In2VAsSe6 (P2_1/m, monoclinic) by r²SCAN+rVV10 -> density 5.83 g/cm³, energy above competing phases 76 meV/atom, cohesive energy 3.50 eV/atom, states at Fermi level 0.18 per eV per atom
amorphous Te0.82In0.1Sb0.08 by r²SCAN+rVV10 -> density 5.778 g/cm³, mean coordination 2.710, mean bond length 2.880 Å, formation energy -0.013 eV/atom
YPdSb (P4/nmm, tetragonal) by r²SCAN -> density 7.72 g/cm³, cohesive energy 4.72 eV/atom, states at Fermi level 0.165 per eV per atom
SrPdCu (Imma, orthorhombic) by r²SCAN -> density 7.33 g/cm³, energy above competing phases 50 meV/atom, states at Fermi level 0.25 per eV per atom
Sr16TiV7O32 (P4/mmm) by r²SCAN+U -> density 5.15 g/cm³, energy above competing phases 0 meV/atom
Y2LuHf3Ir6 (Immm, orthorhombic) by r²SCAN -> density 15.41 g/cm³, mean distance to the nearest neighbour 2.857 Å, lattice constant a 4.587 Å, lattice constant b 6.968 Å, lattice constant c 13.77 Å, mean distance from the Lu site to its 8 nearest neighbours 2.854 Å
Fe3Ir2 (I4/mmm, tetragonal) by r²SCAN -> density 13.85 g/cm³, energy above competing phases 39 meV/atom, cohesive energy 5.80 eV/atom
CaICl (calcium chloride iodide) (C2/m, monoclinic) by rev-vdW-DF2 -> density 3.29 g/cm³, energy above competing phases 16 meV/atom
Y3IrGa3 (Cmcm) by r²SCAN -> density 7.43 g/cm³, energy above competing phases 57 meV/atom, cohesive energy 4.79 eV/atom, states at Fermi level 0.61 per eV per atom
Ba6Se3Te2S (C2/m, monoclinic) by HSE06 -> density 4.872 g/cm³, mean distance to the nearest neighbour 3.294 Å, lattice constant a 15.04 Å, lattice constant b 6.765 Å, lattice constant c 9.522 Å, β of the conventional cell 108.5 °
amorphous silicon lanthanum aluminum oxynitride (Si0.82La0.13Al0.05O1.413N0.331) by a learned potential -> density 3.026 g/cm³, number density 71.778 atoms/nm³, mean coordination of the cations 4.358
CuGa15S16 (P3m1, trigonal) by HSE06+D3 -> density 4.05 g/cm³
amorphous Te0.45As0.41Ga0.14 by a learned potential -> density 5.136 g/cm³, number density 31.592 atoms/nm³, mean coordination 2.808
amorphous In46Sn31Si17Ge6 oxide by r²SCAN+rVV10 (remark: a learned potential made the glass) -> density 5.85 g/cm³
InWO4 (P-1, triclinic) by r²SCAN -> density 8.41 g/cm³, energy above competing phases 45 meV/atom, cohesive energy 5.66 eV/atom
V2CrPd (P4/mmm) by r²SCAN -> density 7.88 g/cm³
amorphous Al70Hf30 oxynitride with 39% N by r²SCAN+rVV10 (remark: a learned potential made the glass) -> density 5.611 g/cm³, Young's modulus 181.641 GPa, mean coordination of the cations 4.734, mean bond length 1.948 Å, formation energy -2.567 eV/atom
TaNb8 (I4/mmm, tetragonal) by r²SCAN -> density 9.46 g/cm³, energy above competing phases 0 meV/atom, cohesive energy 6.57 eV/atom, states at Fermi level 1.38 per eV per atom
H4Si5C2O8 (I-4, tetragonal) by r²SCAN+rVV10 -> density 1.64 g/cm³, energy above competing phases 62 meV/atom, cohesive energy 5.74 eV/atom
Eu3Ag2In9 (Immm, orthorhombic) by r²SCAN -> density 7.93 g/cm³
SnMoN2 (Pmn21) by r²SCAN+rVV10 -> density 7.20 g/cm³, cohesive energy 5.05 eV/atom, states at Fermi level 0.149 per eV per atom
Ta3SiN (Cmcm, orthorhombic) by r²SCAN -> density 14.01 g/cm³, energy above competing phases 84 meV/atom, cohesive energy 7.46 eV/atom, states at Fermi level 0.33 per eV per atom
Cu2RuO5 (P2/m, monoclinic) by r²SCAN -> density 6.25 g/cm³, energy above competing phases 79 meV/atom, cohesive energy 4.31 eV/atom, states at Fermi level 0.16 per eV per atom
ThCr2Si2-type SrPd2Sb2 (I4/mmm) by r²SCAN -> density 7.59 g/cm³, energy above competing phases 12 meV/atom, cohesive energy 3.83 eV/atom, states at Fermi level 0.36 per eV per atom
amorphous Se0.5Sb0.33As0.17 by r²SCAN+rVV10 (remark: a learned potential made the glass) -> density 5.175 g/cm³, Young's modulus 20.955 GPa, mean coordination 2.617, mean bond length 2.613 Å, formation energy -0.112 eV/atom
HfCoSi (Pnma, orthorhombic) by r²SCAN -> density 10.28 g/cm³, energy above competing phases -51 meV/atom, cohesive energy 6.08 eV/atom, states at Fermi level 0.40 per eV per atom
Mn5As4 (Cmc2_1, orthorhombic) by r²SCAN -> density 6.13 g/cm³, cohesive energy 3.48 eV/atom, states at Fermi level 0.35 per eV per atom
V2FeC2 (I4/mmm, tetragonal) by r²SCAN -> density 6.10 g/cm³, energy above competing phases 102 meV/atom, cohesive energy 6.23 eV/atom, states at Fermi level 0.53 per eV per atom
Mn3Hf2N5 (R-3m) by r²SCAN -> density 8.87 g/cm³, energy above competing phases 66 meV/atom, cohesive energy 5.76 eV/atom, states at Fermi level 0.09 per eV per atom
CaGaN (P4/nmm, tetragonal) by r²SCAN -> density 4.32 g/cm³, energy above competing phases -14 meV/atom, cohesive energy 4.10 eV/atom, states at Fermi level 0.14 per eV per atom [lab value: CaGaN (phase not stated): density = 4.268 g/cm³ (tetragonal, X-ray density)]
PdGeSb (P2_13, cubic) by r²SCAN -> density 8.02 g/cm³, energy above competing phases 143 meV/atom, cohesive energy 3.68 eV/atom, states at Fermi level 0.54 per eV per atom
LaGa2 (I4_1/amd, tetragonal), non-spin-polarized by r²SCAN -> density 6.47 g/cm³, cohesive energy 4.00 eV/atom, states at Fermi level 0.574 per eV per atom